{"formula": "BLi2Ni6", "sg": "P4/mmm", "xc": "r2SCAN meta-GGA", "magnetic moment [μB per formula unit]": 2.27}